Calculated properties

1. Ta6Cr5Fe (space group Immm): DFT (r2SCAN) distance to the convex hull 72 meV atom⁻¹, atomization energy per atom 5.77 eV per atom, N(EF) 0.64 per eV per atom, bare electronic specific heat coefficient γ 18.1 mJ/(mol K²), density 13.22 g cm⁻³, DFT+SOC formation energy 0.040 eV per atom
2. rhombohedral Y8NTe4S3 (space group R-3m, no. 166): DFT (r2SCAN) distance to the convex hull 75 meV atom⁻¹, atomization energy per atom 5.30 eV per atom, N(EF) 0.26 per eV per atom, bare electronic specific heat coefficient γ 9.9 mJ/(mol K²), density 5.73 g cm⁻³, DFT+SOC formation energy -1.819 eV per atom
3. hexagonal Hf3NiAl3Si2 (hafnium nickel aluminum silicide) (space group P-62m, no. 189): DFT (r2SCAN) distance to the convex hull 50 meV atom⁻¹, atomization energy per atom 5.54 eV per atom, N(EF) 0.50 per eV per atom, bare electronic specific heat coefficient γ 10.53 mJ/(mol K²), density 8.46 g cm⁻³, DFT+SOC formation energy -0.669 eV per atom
4. tetragonal intermetallic SrMg2ZnSn (space group I4mm, no. 107): DFT (r2SCAN) distance to the convex hull 63 meV atom⁻¹, atomization energy per atom 2.38 eV per atom, N(EF) 0.34 per eV per atom, bare electronic specific heat coefficient γ 3.95 mJ/(mol K²), density 4.12 g cm⁻³, DFT+SOC formation energy -0.388 eV per atom
5. CaY2Ni9 (space group R3m): DFT (r2SCAN) distance to the convex hull 6 meV atom⁻¹, atomization energy per atom 4.63 eV per atom, N(EF) 0.71 per eV per atom, bare electronic specific heat coefficient γ 20.0 mJ/(mol K²), density 7.33 g cm⁻³
6. tetragonal intermetallic TiPd5Au2 (space group I4/mmm, no. 139): DFT (r2SCAN) distance to the convex hull 4 meV atom⁻¹, atomization energy per atom 4.40 eV per atom, N(EF) 0.42 per eV per atom, bare electronic specific heat coefficient γ 7.92 mJ/(mol K²), density 13.03 g cm⁻³, DFT+SOC formation energy -0.402 eV per atom
7. monoclinic TiW3P4 (titanium tungsten phosphide) (space group Pm, no. 6): DFT (r2SCAN) distance to the convex hull 34 meV atom⁻¹, atomization energy per atom 5.88 eV per atom, N(EF) 0.51 per eV per atom, bare electronic specific heat coefficient γ 9.60 mJ/(mol K²), density 10.16 g cm⁻³, DFT+SOC formation energy -0.600 eV per atom
8. Ti5As3N (space group P63/mcm): DFT (r2SCAN) distance to the convex hull 41 meV atom⁻¹, atomization energy per atom 5.30 eV per atom, N(EF) 0.73 per eV per atom, bare electronic specific heat coefficient γ 15.48 mJ/(mol K²), density 6.27 g cm⁻³
9. rhombohedral intermetallic Y2Cu2Zn15 (space group R-3m, no. 166): DFT (r2SCAN) distance to the convex hull 29 meV atom⁻¹, atomization energy per atom 2.27 eV per atom, N(EF) 0.35 per eV per atom, bare electronic specific heat coefficient γ 15.6 mJ/(mol K²), density 7.40 g cm⁻³
10. rhombohedral Cr3SnS8 (chromium tin sulfide) (space group R-3m, no. 166): DFT (r2SCAN) distance to the convex hull 138 meV atom⁻¹, atomization energy per atom 3.75 eV per atom, N(EF) 0.56 per eV per atom, bare electronic specific heat coefficient γ 15.8 mJ/(mol K²), density 3.69 g cm⁻³, DFT+SOC formation energy -0.636 eV per atom
11. tetragonal LaNiIrAs2 (lanthanum nickel iridium arsenide) (space group P4/nmm, no. 129): DFT (r2SCAN) distance to the convex hull 8 meV atom⁻¹, atomization energy per atom 5.20 eV per atom, N(EF) 0.47 per eV per atom, bare electronic specific heat coefficient γ 5.55 mJ/(mol K²), density 9.88 g cm⁻³, DFT+SOC formation energy -0.902 eV per atom
12. VNi6Ga (space group P4/mmm): DFT (r2SCAN) distance to the convex hull 0.0 meV atom⁻¹, atomization energy per atom 4.71 eV per atom, N(EF) 0.19 per eV per atom, bare electronic specific heat coefficient γ 3.60 mJ/(mol K²), density 8.98 g cm⁻³
13. trigonal NbV3Sn2C2 (niobium vanadium tin carbide) (space group P3m1, no. 156): DFT (r2SCAN) distance to the convex hull 42 meV atom⁻¹, atomization energy per atom 5.68 eV per atom, N(EF) 0.54 per eV per atom, bare electronic specific heat coefficient γ 10.16 mJ/(mol K²), density 7.47 g cm⁻³, DFT+SOC formation energy -0.401 eV per atom
14. rhombohedral Y8Si3Te3S (space group R-3m, no. 166): r2SCAN+rVV10 distance to the convex hull 86 meV atom⁻¹, atomization energy per atom 5.30 eV per atom, N(EF) 0.38 per eV per atom, bare electronic specific heat coefficient γ 13.3 mJ/(mol K²), density 4.85 g cm⁻³, DFT+SOC formation energy -1.314 eV per atom
15. tetragonal YHfSb (yttrium hafnium antimonide) (space group P4/nmm, no. 129): r2SCAN+rVV10 distance to the convex hull 65 meV atom⁻¹, atomization energy per atom 5.48 eV per atom, N(EF) 0.78 per eV per atom, bare electronic specific heat coefficient γ 5.52 mJ/(mol K²), density 8.71 g cm⁻³, DFT+SOC formation energy -0.870 eV per atom
16. orthorhombic intermetallic Sc2HfZr2 (space group Cmcm, no. 63): DFT (r2SCAN) distance to the convex hull 93 meV atom⁻¹, atomization energy per atom 5.08 eV per atom, N(EF) 1.44 per eV per atom, bare electronic specific heat coefficient γ 16.95 mJ/(mol K²), density 6.34 g cm⁻³, DFT+SOC formation energy 0.072 eV per atom